Compound, Symmetry, Case, Functional, Remark, Result
melt-quenched amorphous Si0.74Zr0.16B0.1O1.95, -, -, r²SCAN+rVV10, a learned potential made the glass, mass density (ρ) 2.658 g cm⁻³; modulus of elasticity 57.138 GPa; average cation coordination 4.089; average bond length d_avg 1.685 Å; energy of formation -3.003 eV atom⁻¹
Ba2LaAgHf4O12, Pm, -, DFT (r2SCAN), -, bulk modulus K 168 GPa
C18H48Ge4Si, R3, -, r²SCAN+rVV10, -, modulus of elasticity in shear 5.5 GPa; modulus of elasticity 13.9 GPa; Poisson's ratio σ 0.27; calculated density 1.52 g cm⁻³; bulk modulus −V(∂P/∂V) 10.0 GPa; universal elastic anisotropy (AU) 0.53
MnScO3, P63cm, at 600 K, r²SCAN+U, -, phonon frequency below which 50% of the heat is carried 89 cm^-1; phonon frequency below which 90% of the heat is carried 228 cm^-1
Li6V2O7, P-1, -, r²SCAN+U, -, atomic volume 8.9 Å³/atom
Na3SbO3, I-43m, -, DFT (r2SCAN), signs depend on the cell's orientation, piezoelectric charge coefficient d14 -1.2 pC/N
dysprosium oxide fluoride (DyOF), R-3m, -, hybrid DFT (HSE06), 4f levels left out, calculated E_gap 6.66 eV
Sr2SiTe2S2, P21/m, -, r²SCAN+rVV10 shifted to the HSE06 gap, -, "long-wavelength refractive index 2.46; ε_inf 6.07; refractive index at 589 nm 2.65; Δn (long-wavelength limit) 0.211; birefringence value (Δn) at λ = 589 nm 0.313; E_onset (direct absorption, α = 1/μm) 2.84 eV"
beta-barium tetraborate, -, "(001) face, terminated by BaB2O3 (out of BaB4O3) over 2 B (out of BaB4O3), 4 O, 4 O, BaB4O3 and BaB4O3", DFT (r2SCAN), -, out-of-plane displacement of outer barium atoms (positive away from the slab centre) -0.23 Å; out-of-plane displacement of outer boron atoms (positive away from the slab centre) -0.36 Å
Co3Si, Pmmn, -, DFT (r2SCAN), -, ratio of absorption cross-section to particle volume for a small sphere suspended in water at wavelengths of 400 to 700 nm 16 μm²/μm³; ratio of absorption cross-section to particle volume for a small sphere suspended in water at wavelengths of 700 to 1350 nm 4.0 μm²/μm³
TiCrGe, P-62m, "double counting: fixed, kelvin: 600", PBEsol+DMFT at 600 K with a fixed double counting, -, relative DMFT spectral weight of the magnetic ions at the poorer gap edge (taken as 0 for no gap or a gap set by a wide band) 0.00 %
FeGe2, I4/mcm, "Re substituting for Ge, 1 in 16", PBEsol+DMFT, -, largest persistent d-electron local moment in the paramagnet 1.035 μ_B; largest instantaneous d-electron local moment 1.942 μ_B